trigonal RbLiTeCl<sub>6</sub> [P312, No. 149] was studied in r2SCAN+rVV10, where its hole mass (in the ab plane) equals 25 m_e and its hole mass (along c) equals 31 m_e.